First-principles data

[r²SCAN+rVV10] zinc beryllium telluride ZnBeTe2 (Cm), at 300 K: lattice contribution to the thermal conductivity = 16 W/m-K, phonon thermal conductivity of the isotopically pure crystal = 17 W/m-K, phonon thermal conductivity for a grain size of 100 nm = 6.7 W/m-K, lattice heat diffusivity = 11 mm²/s, volumetric heat capacity at constant volume = 1.49 MJ/(m³ K), heat-capacity-weighted relative anharmonic linewidth (% of phonon frequency) = 0.58